DFT results

| crystal | space group | functional | remark | magnetic moment [μB/formula unit] |
|---|---|---|---|---|
| D03-ordered Fe3Al | - | SCAN | - | 7.42 |
| LaCo2Ga5 | Immm | r2SCAN | the magnetic order is undecided | 0.00 |
| Mg3Ir2 | I4/mmm | PBEsol | - | 0.00 |
| NaNO3 | R3m | PBE | - | 0.00 |
| SiO(OH)F | P212121 | r2SCAN+rVV10 | - | 0.00 |
| Heusler Ru2HfSn | Fm-3m | r2SCAN | - | 0.00 |
| RuZnH2 | R-3m | r2SCAN | - | 0.00 |
| Rb2CaSiS4 | I-42m | r2SCAN+rVV10 | - | 0.00 |
| TiAs | P63/mmc | r2SCAN+rVV10 | - | 0.00 |
| YBiCr2O6 | R3 | PBE | other calculations of this phase find no net moment | 6.0 |
| AgHg2InS4 | I-42m | r2SCAN | - | 0.00 |
| Ba2Bi2O5 | P21/c | r2SCAN | - | 0.00 |
| NbCrW4CN5 | Pm | HSEsol | another spin order may be lower | 2.57 |
| L10 MnPd | P4/mmm | WC | - | 0.00 |
| CuPI5 | P3 | r2SCAN+rVV10 | - | 0.00 |
| CuRh(SO4)2 | C2/m | HSE06 | - | 0.00 |
| VO2 | Pa-3 | PBE | - | 1.00 |
| CsMn2Cl6 | Fd-3m | PBE | - | 9.0 |
| AlTi4N3 | P63/mmc | r2SCAN | - | 0.00 |
| YRuO3 | Pnma | HSEsol | other calculations of this phase find no net moment | 1.0 |
| SnTe2 | I4/mcm | r2SCAN+rVV10 | - | 0.00 |
| Tl2PbScIn3S8 | C2/m | r2SCAN | - | 0.00 |
| BiGeRuO7 | Cmc21 | r2SCAN+rVV10 | - | 0.00 |
| K3Fe2Cl9 | P-3m1 | r2SCAN+U+rVV10 | - | 0.00 |